Computed values

* Li2BeC2N4 (Ccce): DFT-HSE06 formation energy -0.6 eV per atom